DFT results

HSE run on Sr2HfIrO6 (C2/m) finished: unit-cell volume (20 atoms) = 257.6 Å³
r²SCAN+rVV10 run on tetragonal Ti2AsF (P4bm, No. 100) finished: unit-cell volume (Z = 6) = 382.8 Å³
GGA-PBEsol run on monoclinic Ba2Co3IrCu2 (Pm, No. 6) finished: unit-cell volume (Z = 1) = 159.6 Å³
r²SCAN+rVV10 run on tetragonal CsTaNiAs2 (I-4m2, No. 119) finished: unit-cell volume (Z = 2) = 242.7 Å³
GGA-PBE run on tetragonal KF2 (P4/mmm, No. 123) finished: unit-cell volume (6 atoms) = 110.9 Å³
GGA-PBE run on LiMg2Pd (Fm-3m) finished: unit-cell volume (Z = 4) = 273.6 Å³
MS-PBEl run on trigonal CsLiCdO2 (P3m1, No. 156) finished: unit-cell volume = 89.05 Å³, number of atoms in the cell = 5
r²SCAN+rVV10+SOC run on trigonal LaSc2N3 (P-3m1, No. 164) finished: unit-cell volume = 80.71 Å³, number of formula units Z = 1, volume per atom = 13.45 Å³